r2SCAN + SOC predicts that hole carriers in rhombohedral Bi2S3Sb2 in R-3m, rhombohedral (remark: The undoped crystal's own electrons and holes change the coefficient by 10 μV/K or more up to 10¹⁸ per cm³ at 300 K, up to 10²⁰ at 600 K and up to 10²⁰ at 900 K, and the second set's often at heavier doping and lower temperature too. Those values, of which some even have their sign reversed, hang on the gap, and on giving electrons and holes the same relaxation time. r2SCAN usually makes a gap too narrow. HSE06 gives these bands a gap of 0.20 eV) has a thermoelectric power (TEP) at 900 K with doping of 1e+18 per cubic centimetre of -36 uV/K, a thermoelectric power (TEP) at 900 K with doping of 1e+19 per cubic centimetre of -16 uV/K, a thermoelectric power (TEP) at 900 K with doping of 1e+20 per cubic centimetre of 118 uV/K and a thermoelectric power (TEP) at 900 K with doping of 1e+21 per cubic centimetre of 70 uV/K.

HSE06 + SOC gives CB electrons in orthorhombic AuITe2 in Pmma, orthorhombic a thermoelectric power (TEP) at 900 K with doping of 1e+18 per cubic centimetre of 18 uV/K, a thermoelectric power (TEP) at 900 K with doping of 1e+19 per cubic centimetre of 16 uV/K, a thermoelectric power (TEP) at 900 K with doping of 1e+20 per cubic centimetre of -5 uV/K and a thermoelectric power (TEP) at 900 K with doping of 1e+21 per cubic centimetre of -82 uV/K.

r2SCAN + SOC predicts that hole carriers in monoclinic HfO5SiSr in C2/c, monoclinic has a thermoelectric power (TEP) at 900 K with doping of 1e+18 per cubic centimetre of 789 uV/K, a thermoelectric power (TEP) at 900 K with doping of 1e+19 per cubic centimetre of 590 uV/K, a thermoelectric power (TEP) at 900 K with doping of 1e+20 per cubic centimetre of 392 uV/K and a thermoelectric power (TEP) at 900 K with doping of 1e+21 per cubic centimetre of 192 uV/K.

r2SCAN + SOC predicts that hole carriers in monoclinic CuNbO3 in C2/m, monoclinic (remark: The undoped crystal's own electrons and holes change the coefficient by 10 μV/K or more up to 10¹⁹ per cm³ at 900 K, and the second set's often at heavier doping and lower temperature too. Those values, of which some even have their sign reversed, hang on the gap, and on giving electrons and holes the same relaxation time. r2SCAN usually makes a gap too narrow. HSE06 gives these bands a gap of 2.19 eV; The holes are so heavy that they may hop rather than move in bands, which the calculation assumes) has a thermoelectric power (TEP) at 900 K with doping of 1e+18 per cubic centimetre of -238 uV/K, a thermoelectric power (TEP) at 900 K with doping of 1e+19 per cubic centimetre of 545 uV/K, a thermoelectric power (TEP) at 900 K with doping of 1e+20 per cubic centimetre of 449 uV/K and a thermoelectric power (TEP) at 900 K with doping of 1e+21 per cubic centimetre of 248 uV/K.

HSE06 + SOC gives hole carriers in orthorhombic AgK2S4Ta in Fddd, orthorhombic a thermoelectric power (TEP) at 900 K with doping of 1e+18 per cubic centimetre of 753 uV/K, a thermoelectric power (TEP) at 900 K with doping of 1e+19 per cubic centimetre of 555 uV/K, a thermoelectric power (TEP) at 900 K with doping of 1e+20 per cubic centimetre of 358 uV/K and a thermoelectric power (TEP) at 900 K with doping of 1e+21 per cubic centimetre of 174 uV/K.

HSE06 + SOC predicts that holes in AcOCl in P4/nmm has a thermoelectric power (TEP) at 900 K with doping of 1e+18 per cubic centimetre of 867 uV/K, a thermoelectric power (TEP) at 900 K with doping of 1e+19 per cubic centimetre of 668 uV/K, a thermoelectric power (TEP) at 900 K with doping of 1e+20 per cubic centimetre of 470 uV/K and a thermoelectric power (TEP) at 900 K with doping of 1e+21 per cubic centimetre of 270 uV/K.

r2SCAN+U + SOC gives holes in hexagonal SrNiO3 in P63/mmc a thermoelectric power (TEP) at 900 K with doping of 1e+18 per cubic centimetre of 768 uV/K, a thermoelectric power (TEP) at 900 K with doping of 1e+19 per cubic centimetre of 570 uV/K, a thermoelectric power (TEP) at 900 K with doping of 1e+20 per cubic centimetre of 375 uV/K and a thermoelectric power (TEP) at 900 K with doping of 1e+21 per cubic centimetre of 206 uV/K.

r2SCAN + SOC predicts that holes in Y3CuGeSe7 in P63 has a thermoelectric power (TEP) at 900 K with doping of 1e+18 per cubic centimetre of 665 uV/K, a thermoelectric power (TEP) at 900 K with doping of 1e+19 per cubic centimetre of 469 uV/K, a thermoelectric power (TEP) at 900 K with doping of 1e+20 per cubic centimetre of 276 uV/K and a thermoelectric power (TEP) at 900 K with doping of 1e+21 per cubic centimetre of 102 uV/K.